Simulation summary

[r2SCAN, harmonic] Ca2O8Ti3 (space group C2/m): r2SCAN ratio of the top to the bottom of the first phonon gap (1 if gapless) = 1, phonon zero-point energy computed with the r2SCAN functional = 69.1 meV atom⁻¹, lattice vibrational entropy (r2SCAN, T = 298 K) = 230 J/(mol K)
[r2SCAN, harmonic] F5Li4Na (space group R-3m): r2SCAN ratio of the top to the bottom of the first phonon gap (1 if gapless) = 1, phonon zero-point energy computed with the r2SCAN functional = 57.0 meV atom⁻¹, lattice vibrational entropy (r2SCAN, T = 298 K) = 191 J/(mol K), r2SCAN harmonic volumetric specific heat at 298 K = 3.92 MJ/(m³·K)
[r2SCAN, harmonic] SiZr2 (space group I4/mcm): r2SCAN ratio of the top to the bottom of the first phonon gap (1 if gapless) = 1.21, phonon zero-point energy computed with the r2SCAN functional = 39.4 meV atom⁻¹, lattice vibrational entropy (r2SCAN, T = 298 K) = 81.9 J/(mol K)
[r2SCAN, harmonic] HfO3Ra (space group Pm-3m): r2SCAN ratio of the top to the bottom of the first phonon gap (1 if gapless) = 1.21, phonon zero-point energy computed with the r2SCAN functional = 51.4 meV atom⁻¹, lattice vibrational entropy (r2SCAN, T = 298 K) = 129.0 J/(mol K), r²SCAN-calculated wavenumber of the octahedral tilting phonon (negative when imaginary) = 149 1/cm